DFT results

Q: What does HSE06 give for intermetallic ZrRh₂Li (P4/mmm) (strained +3.6% in shear between [110] and [001])?
A: The lowest optical phonon at the zone centre (negative if imaginary) is 128.7 cm⁻¹.

Q: What does r2SCAN+rVV10 give for the thallium indium bromide Tl₃In₂Br₅ (C2/m)?
A: The formation energy is -0.82 eV/atom.

Task: estimate the r2SCAN+U result for layered MnLi₂O₃.
Answer: mean spins with what they induce (Mn) 3 μB

Q: What does r2SCAN + spin-orbit coupling give for electrons in Ca4TiN4 (P-1)?
A: The Seebeck coefficient at 900 K (doping 1e+18 per cm³) is -585 μV/K, the Seebeck coefficient at 900 K (doping 1e+19 per cm³) is -388 μV/K, the Seebeck coefficient at 900 K (doping 1e+20 per cm³) is -205 μV/K and the Seebeck coefficient at 900 K (doping 1e+21 per cm³) is -93 μV/K.